First-principles data

Rb3CeNp2S6 (rubidium cerium neptunium sulfide) (No. 12) was studied in r2SCAN+rVV10, where its Ce local moment equals 1.04 Bohr magnetons and its Np local moment equals 3.64 Bohr magnetons.
Within r2SCAN, intermetallic Pd4AuBi2 (No. 12) is found to have a D(EF) of 0.45 per eV per atom.
Within TPSS, intermetallic MnPd7 (No. 225) (on the lattice of MnFe7) is found to have a net spin moment of 0.67 μ_B/atom.
Within r2SCAN, intermetallic BaNiIn6 (No. 123) is found to have a per-atom electron population of the occupied Ba(5p) states of 5.9, a barium 5p band centre (filled states only, Fermi level at zero) of -14.03 eV, a per-atom electron population of the occupied Ni(3d) states of 8.9, a nickel 3d band centre (filled states only, Fermi level at zero) of -1.55 eV, a per-atom electron population of the occupied In(5s) states of 1.1 and an indium 5s band centre (filled states only, Fermi level at zero) of -5.81 eV.
Rb3Tm2ScTe6 (C2/m) was studied in r2SCAN+rVV10 shifted to the HSE06 gap (remark: 4f levels left out), where its calculated absorption onset relative to the band gap equals 0.78 eV, its direct absorption edge (α = 10 μm⁻¹) equals 2.77 eV, its optical absorption coefficient for vertical transitions at a wavelength of 589 nm equals 0.00 per μm and its maximum theoretical PV efficiency for a 0.5-micrometer-thick absorber (direct absorption only) equals 7.2 %.
Within r2SCAN+U, Fe7CoCa2Sr6O24 (No. 35) is found to have a Vzz(Ca) of -0.37 ×10²¹ V/m², a ηQ(Ca) of 0.49, a Ca quadrupolar coupling constant CQ (absolute value) of 0.365 MHz, a highest-frequency Ca NQR line of 0.076 MHz, a Vzz(Co) of 11.9 ×10²¹ V/m² and a ηQ(Co) of 0.03.
CuSbOS (No. 57) was studied in r2SCAN, where its hole eff. mass (b direction) equals 1.6 m₀, its hole effective mass along the c axis equals 3.1 m₀ and its hole eff. mass (a direction) equals 7.6 m₀.
Within r2SCAN, IrSi2 (iridium silicide) (No. 64) is found to have a wavelength at the reflectance minimum of 450 nm and a R at the reflectance dip of 31 %.